First-principles data

| crystal | space group | functional | remark | electron self-trapping energy [eV] |
|---|---|---|---|---|
| Ba3PbZrO7 | I4mm | r²SCAN | no self-trapped carrier was found | 0.00 |